Calculated properties

Ti6InGaN2 (space group No. 225) by optB88-vdW -> unit cell volume 571.3 Å³, number of atoms in the cell 40
SnGe (space group No. 194) by PBE -> cell volume 100.6 Å³, number of formula units Z 2
Lu2NO (space group R-3m) by PBEsol -> volume of the conventional unit cell (hexagonal axes) 152.4 Å³, number of formula units Z 3
Pt2RhCu5 (space group No. 139) by HSE06 -> unit cell volume (Z = 2) 208.8 Å³, volume per atom 13.05 Å³
chalcopyrite MgSiAs2 by PBEsol -> conventional cell volume 374.1 Å³, number of formula units Z 4
A-type Y2O3 by PET-OMAD-S (machine-learned potential) -> volume of the unit cell 66.17 Å³, number of formula units Z 1
Fe3CoGa (space group Cm) by r2SCAN -> unit cell volume 239.2 Å³, number of atoms in the cell 20
Pb3HgTe4 (space group No. 160) by PBEsol -> volume of the unit cell (hexagonal axes, 24 atoms) 1005 Å³, volume per atom 41.86 Å³
Rh2BeSi (space group P21) by r2SCAN -> unit cell volume 96.16 Å³, number of atoms in the cell 8
Sb2PAsS6 (space group Cm) by PBE+D3(BJ) -> unit-cell volume (20 atoms) 486.5 Å³
SnSb (space group No. 191) by SevenNet-0 (machine-learned potential) -> unit cell volume (Z = 1) 57.77 Å³, volume per atom 28.89 Å³
SrSi2 (space group No. 166) by PBEsol -> unit cell volume (hexagonal axes, 18 atoms) 422.5 Å³
BaPbHf2O6 (space group No. 107) by LDA -> unit cell volume (Z = 2) 277.0 Å³
Se2S (space group P21/c) by r2SCAN -> cell volume V (12 atoms) 355.3 Å³
Nb5Ir (space group No. 65) by HSE06 -> cell volume V (Z = 2) 203.6 Å³
Ti4C3As (space group No. 194) by r2SCAN -> volume of the conventional unit cell (Z = 2) 186.6 Å³, volume per atom 11.66 Å³